compound & symmetry & functional & formation energy from the elements [eV/atom] \\
\hline
InCs$_{2}$Cl$_{5}$ & I4mm & DFT-HSE06 & -1.7 \\
GaCuPd$_{2}$ & I4/mmm & DFT-r2SCAN & -0.5 \\